Simulation summary

r2SCAN+U gives CaCu(CO$_{3}$)$_{2}$ in P-1, No. 2 a unit-cell volume of 107.9 Å³, a number of formula units Z of 1 and a volume per atom of 10.79 Å³.
r2SCAN+U+rVV10 predicts that Ni5PdBr12 in C2/m has a unit-cell volume (36 atoms) of 862.6 Å³.
optB88-vdW gives SrAg$_{2}$Se$_{2}$ in P-3m1, No. 164 a unit-cell volume of 125.0 Å³ and a number of formula units Z of 1.
GGA-PBEsol predicts that orthorhombic Y$_{3}$Ge$_{5}$ has a unit-cell volume (Z = 8) of 1329 Å³ and a volume per atom of 20.77 Å³.
PET-OMAD-S (machine-learned potential) gives Ga$_{3}$N$_{2}$P in P3m1, No. 156 a unit-cell volume of 167.0 Å³, a number of formula units Z of 2 and a volume per atom of 13.91 Å³.
AM05 gives hexagonal Laves phase zirconium dialuminide a unit-cell volume (Z = 4) of 208.0 Å³ and a volume per atom of 17.33 Å³.
rVV10 gives brucite magnesium hydroxide in P-3m1, No. 164 a unit-cell volume of 40.95 Å³ and a number of atoms in the cell of 5.
AM05 predicts that beta-gallium nitride has a unit-cell volume of 92.37 Å³ and a number of formula units Z of 4.
HSE03 predicts that Mn$_{4}$BC in I422, No. 97 has a unit-cell volume (12 atoms) of 98.32 Å³.
HSE predicts that W$_{6}$AgSe$_{8}$ in R-3, No. 148 has a unit-cell volume (hexagonal axes, Z = 3) of 947.0 Å³ and a volume per atom of 21.04 Å³.
MACE-MPA-0 (machine-learned potential) predicts that ScN (scandium nitride) in P-6m2, No. 187 has a unit-cell volume of 24.20 Å³, a number of atoms in the cell of 2 and a volume per atom of 12.10 Å³.
r2SCAN+rVV10 predicts that Br (bromine) in Cmcm, No. 63 has a unit-cell volume of 249.1 Å³ and a number of atoms in the cell of 8.
r²SCAN gives TlScSiS$_{4}$ in P2$_{1}$, No. 4 a unit-cell volume (14 atoms) of 327.5 Å³.
r2SCAN+rVV10 predicts that BeSnSb$_{2}$ in I-42d, No. 122 has a unit-cell volume (Z = 4) of 444.8 Å³.
SOGGA gives Mg$_{2}$SbN$_{3}$ in C2/c, No. 15 a unit-cell volume (Z = 4) of 303.8 Å³.
GGA-PBE predicts that Li2TlBi in Fm-3m has a unit-cell volume of 369.9 Å³ and a number of formula units Z of 4.
GGA-PBEsol predicts that Pb$_{2}$ZrTiO$_{6}$ (PZT 50/50) in P4/mmm, No. 123 has a unit-cell volume of 131.1 Å³, a number of atoms in the cell of 10 and a volume per atom of 13.11 Å³.
r²SCAN predicts that Na$_{2}$MgRuH$_{6}$ in Fm-3m, No. 225 has a unit-cell volume (40 atoms) of 382.0 Å³ and a volume per atom of 9.550 Å³.
GGA-PBEsol predicts that Lu$_{4}$ZrAg$_{5}$ in P4/mmm, No. 123 has a unit-cell volume of 210.8 Å³ and a number of atoms in the cell of 10.
r2SCAN+U predicts that VSbO5 in P212121 has a unit-cell volume of 426.7 Å³ and a number of atoms in the cell of 28.
r2SCAN+U gives BeCo$_{2}$Al$_{6}$O$_{12}$ in R-3m, No. 166 a unit-cell volume (hexagonal axes, Z = 6) of 1143 Å³.
r2SCAN+rVV10 predicts that PbGaCl$_{3}$ in C2/m, No. 12 has a unit-cell volume (20 atoms) of 581.4 Å³ and a volume per atom of 29.07 Å³.
r2SCAN+rVV10 predicts that CsInSiF6 in P3m1 has a unit-cell volume (Z = 1) of 150.3 Å³.
GGA-PBEsol predicts that WTa3 in Immm has a unit-cell volume of 136.4 Å³, a number of atoms in the cell of 8 and a volume per atom of 17.05 Å³.